Simulation summary

Q: What does r2SCAN give for BiMg2FeO6 (R3)?
A: The unit cell volume (hexagonal axes) is 336.0 Å³ and the number of formula units Z is 3.

Task: estimate the PET-OMat-S (machine-learned potential) result for SrScSn2Si2 (Amm2).
Answer: unit cell volume 286.0 Å³ and number of atoms in the cell 12

Task: estimate the PET-MAD-S 1.6 (machine-learned potential) result for Nb3Rh (Pm-3n).
Answer: unit cell volume (8 atoms) 135.9 Å³

Q: What does PBE give for Al5P3Sb2 (Cm)?
A: The unit cell volume is 489.8 Å³, the number of formula units Z is 2 and the volume per atom is 24.49 Å³.

Task: estimate the r2SCAN result for rock-salt BaS (Fm-3m).
Answer: unit cell volume 268.5 Å³ and number of formula units Z 4

Task: estimate the SevenNet-0 (machine-learned potential) result for SrRhBr6 (R-3m).
Answer: unit cell volume (hexagonal axes) 839.0 Å³, number of atoms in the cell 24 and volume per atom 34.96 Å³

Q: What does PBEsol give for CdZn2SeTe2 (P3m1)?
A: The unit cell volume is 168.1 Å³ and the number of formula units Z is 1.

Q: What does r2SCAN+rVV10 give for Mg3Pt2Ag (P4/mmm)?
A: The unit cell volume is 96.73 Å³ and the number of formula units Z is 1.

Q: What does r2SCAN give for Ir2CuZn (C2/m)?
A: The unit cell volume (Z = 2) is 107.8 Å³.

Q: What does r2SCAN+rVV10 give for GeSe (R-3m)?
A: The unit cell volume (hexagonal axes) is 286.0 Å³ and the number of atoms in the cell is 12.

Q: What does SevenNet-0 (machine-learned potential) give for ordered Hf0.5Zr0.5O2 (Pc)?
A: The unit cell volume is 143.0 Å³ and the number of atoms in the cell is 12.

Task: estimate the r2SCAN+rVV10 result for CuMn2O5(OH) (Pmn21).
Answer: unit cell volume 168.8 Å³, number of atoms in the cell 20 and volume per atom 8.440 Å³

Q: What does r2SCAN give for Ga2CO (R-3m)?
A: The unit cell volume (hexagonal axes) is 263.7 Å³, the number of formula units Z is 6 and the volume per atom is 10.99 Å³.

Task: estimate the SevenNet-l3i5+D3(BJ) (machine-learned potential) result for Ag3PS4 (Pmn21).
Answer: unit cell volume (Z = 2) 337.0 Å³

Q: What does r2SCAN give for Cu5InGe (P4/mmm)?
A: The unit cell volume (Z = 1) is 99.68 Å³ and the volume per atom is 14.24 Å³.

Task: estimate the r2SCAN result for Na4ScIn3Si8O24 (C2).
Answer: unit cell volume 927.2 Å³ and number of atoms in the cell 80